First-principles data

Compound & Space group & Functional & Remark & Result \\
\hline
Ca$_{2}$YbTaO$_{6}$ & Pc & DFT-r2SCAN & - & magnitude of the Yb spin magnetic moment with spin-orbit coupling 0.85 μB; net μ$_{spin}$ (SOC) 0.92 μB per formula unit \\
amorphous B$_{51}$C$_{49}$ (1.772 g/cm3) & - & r2SCAN+rVV10 & a learned potential made the glass; this method failed its lab check; its conductivities tend to be low & thermal conductivity (Allen-Feldman, 600 K) 1.93 W/mK \\